| formula | symmetry | functional | result |
|---|---|---|---|
| triclinic NaCa₃MgFeSi₄O₁₄ | P1 | r2SCAN+U | field gradient Vzz (Na) -1.05 ×10²¹ V/m²; field gradient's asymmetry (Na) 0.17; quadrupole coupling size (Na) 2.65 MHz; highest NQR line (Na) 1.33 MHz; field gradient Vzz (Mg) -0.76 ×10²¹ V/m²; field gradient's asymmetry (Mg) 0.88 |
| orthorhombic Nd₂Ti₃O₈Cl₂ | Pbcn | r2SCAN | field gradient Vzz (Cl) -3.85 ×10²¹ V/m²; field gradient's asymmetry (Cl) 0.94; quadrupole coupling size (Cl) 7.61 MHz; highest NQR line (Cl) 4.33 MHz |
| rhombohedral La₄Cd₃Tl | R3̄m | r2SCAN | field gradient Vzz (Tl) -1.35 ×10²¹ V/m²; field gradient's asymmetry (Tl) 0.00 |
| orthorhombic Sr₃Ni₂As₃ | Cmcm | r2SCAN | field gradient Vzz (Ni) 2.53 ×10²¹ V/m²; field gradient's asymmetry (Ni) 0.45; quadrupole coupling size (Ni) 9.91 MHz; highest NQR line (Ni) 5.12 MHz |